Simulation summary

At the r2SCAN+U+rVV10 level, AgCoF5 [C2/c, No. 15] shows a K_0 of 41 GPa. According to PET-OMAD-S (machine-learned potential), NaScAg2Cl6 [R3, No. 146] has a K_0 of 33 GPa.